DFT results

Co3Ni2Pt4 in C2/m | DFT-r2SCAN | free-carrier plasma frequency: 5.01 eV | rms electron group velocity at E_F: 4.38 ×10⁵ m/s | ρ_0 × λ: 11.6 ×10⁻¹⁶ Ω m² | smallest principal plasma frequency: 4.78 eV | Drude plasma energy (maximum over directions): 5.28 eV | resistivity × MFP along the best axis: 11.0 ×10⁻¹⁶ Ω m²
intermetallic RhCo3Ag3Cu in P-4m2, -2.25% isotropic strain within the (110) plane | PBEsol+DMFT | maximum PM-phase persistent d-shell moment: 1.663 μB | maximum short-time (τ = 0) d-shell moment: 1.874 μB
Cu2ZnSiTeSe3 in Cm | DD-r2SCANH with spin-orbit coupling | offset of the lowest direct gap above the band gap computed with DD-r²SCANH: 0.00 eV
CuAu-ordered GaAlN2 in P-4m2, point defect V_N | r2SCAN with HSE06 band edges | number of unpaired electrons per defect of charge +3: 0.00 | number of unpaired electrons per defect of charge +2: 1 | number of unpaired electrons per defect of charge +1: 0.00 | number of unpaired electrons per defect of charge 0: 1 | number of unpaired electrons per defect of charge -1: 0.00
C24H22Cl6N6O4Zn in C2 | r2SCAN+rVV10 | ΔH_f: -0.20 eV/atom
Fd-3m PrPt2(100) on R-3m CdCN2(01-12) | r2SCAN+rVV10 with HSE06 band edges (remark: this method failed a lab check: a barrier's change between two metals on one substrate; 4f levels left out) | Schottky barrier to the conduction band: 1.94 eV | Schottky barrier to the valence band: 1.66 eV
intermetallic Sr4Pd2In3 in C2/m | DFT-r2SCAN | reflectance at 450 nm: 47 % | reflectance at 550 nm: 62 % | reflectance at 633 nm: 67 % | reflectance at 650 nm: 67 %
Hf2FeIr3 in Cmmm | PBEsol+DMFT | calculated electronic band gap: 0.00 eV
CaAuO2 (calcium gold oxide) in Cmmm | DFT-PBEsol | density of states within about 0.2 eV of the Fermi energy: 0.050 states/eV per atom | isotropic shear modulus μ (Hill approximation): 43.07 GPa | Young's modulus (Voigt–Reuss–Hill average): 114.8 GPa | Poisson's ratio (Hill): 0.332 | polycrystalline P-wave velocity: 4.573 km/s | transverse elastic wave velocity in the polycrystal: 2.292 km/s
Ag2PdF5 (silver palladium fluoride) in C2/c | DFT-r2SCAN | bulk modulus K: 60 GPa
Rb2TlInBr4 in P2/m | DFT-HSE06 | calculated electronic band gap: 3.43 eV
Cmcm CaSO4(100) on F-43m HfPdSn(110) | r2SCAN+rVV10 with HSE06 band edges | VBO (film relative to the substrate): -4.79 eV | CBO (film relative to the substrate): 2.85 eV